Computed values

NiTa2S6 in C2/m; r²SCAN; volumetric mass density: 5.63 g/cm^3; energy above the convex hull of competing phases: -7 meV per atom; E_coh: 5.23 eV/atom; DOS(EF): 0.13 per eV per atom
SrEu2F6 in Immm; r²SCAN; volumetric mass density: 5.73 g/cm^3; energy above the convex hull of competing phases: 0 meV per atom; E_coh: 5.41 eV/atom
Cs2LiLuCl6 in Fm-3m; r2SCAN+rVV10; volumetric mass density: 4.01 g/cm^3; energy above the convex hull of competing phases: -27 meV per atom; E_coh: 4.08 eV/atom
BaPt2 in P6/mmm; PBE; volumetric mass density: 11.06 g/cm^3; energy above the convex hull of competing phases: 21 meV per atom; E_coh: 5.07 eV/atom; DOS(EF): 0.16 per eV per atom
Cs6K6As2Te3 in R-3m; PBE; volumetric mass density: 3.03 g/cm^3; energy above the convex hull of competing phases: 34 meV per atom; E_coh: 2.01 eV/atom
CsBiFe2O5 in P4/mmm; r2SCAN+rVV10; volumetric mass density: 7.33 g/cm^3; E_coh: 4.61 eV/atom
AgAuSe in Cmcm; r2SCAN+rVV10; volumetric mass density: 9.35 g/cm^3; energy above the convex hull of competing phases: 48 meV per atom; E_coh: 3.29 eV/atom
BaAg2S2 in I4_1/amd; r²SCAN; volumetric mass density: 5.17 g/cm^3; E_coh: 3.81 eV/atom